{"compound": "tetragonal AlRh6Ti", "space_group": "No. 123", "method": "r2SCAN", "B_0 [GPa]": 247}
{"compound": "cubic AlZnPdHf", "space_group": "No. 216", "method": "r2SCAN", "orbital-resolved DOS at E_F for Hf 5d (eV⁻¹ per Hf atom)": 0.54, "orbital-resolved DOS at E_F for Pd 4d (eV⁻¹ per Pd atom)": 0.16, "orbital-resolved DOS at E_F for Zn 3d (eV⁻¹ per Zn atom)": 0.009, "orbital-resolved DOS at E_F for Al 3p (eV⁻¹ per Al atom)": 0.20}
{"compound": "orthorhombic AuMoTi3", "space_group": "No. 63", "method": "r2SCAN", "resistivity–mean free path product along the worst axis [×10⁻¹⁶ Ω m²]": 63.9}
{"compound": "orthorhombic Al7Ru2Pt5", "space_group": "No. 65", "method": "r2SCAN", "D(E) averaged from about 0.4 eV below to about 0.4 eV above E_F [states/eV per atom]": 0.343}
{"compound": "triclinic NH4Mo3S6·NH3 (001)", "space_group": "No. 1", "method": "r²SCAN+rVV10", "surface energy [J m⁻²]": 0.30}
{"compound": "Nb4AuC2Se", "space_group": "P-6m2", "method": "r2SCAN", "hyperbolic spectral bandwidth Δ(ħω) [eV]": 0.00, "mean interband ε″ (800–2500 nm)": 52}
{"compound": "monoclinic CsSmC2O6", "space_group": "No. 15", "system": "N on the O site (N_O), site 8f at 0.09 0.38 0.1", "method": "HSE06", "remark": "4f levels left out", "E(-/0) - E_VBM [eV]": 2.70, "E_CBM - E(-/0) [eV]": 3.34}
{"compound": "monoclinic VMn2Te5", "space_group": "No. 9", "method": "r²SCAN+rVV10", "remark": "the magnetic order is undecided", "maximum local moment m_max [Bohr magnetons]": 4.37, "saturation magnetisation μ_0M_s [T]": 0.17, "abs(P(E_F)) [%]": 23, "FM stabilisation energy against the most favourable competing order [meV per magnetic atom]": -65}